r2SCAN+rVV10 with HSE06 band edges gives the Si_Ga defect in tetragonal copper gallium aluminum telluride (Cu2GaAlTe4) (I-4, #82) (at the defect's most favorable μ limit) a defect formation energy with E_F halfway between the VBM and CBM of 0.86 eV.
rVV10 gives CN2OS2 (P212121) (at 2 GPa) a lowest optical-branch frequency at the BZ center (negative for an imaginary mode) of 59.42 cm^-1.
r2SCAN+rVV10 with HSE06 band edges predicts that the Sb_Se defect in monoclinic YSbSe3 (P21/m, #11) (2e (0.42, 0.25, 0.34), under optimal growth conditions for forming this defect) has a formation energy at the VBM for charge state +1 of 1.35 eV, a formation energy at the VBM for charge state 0 of 1.31 eV and a formation energy at the VBM for charge state -1 of 1.75 eV.
hybrid DFT (HSE06) predicts that trigonal LaHfPO6 (P312, #149) (in the unit cell of LaHfSbO6) (remark: doubtful) has a directional harmonic mean hole mass ⟨1/m_h*⟩⁻¹ of 3.547 m0.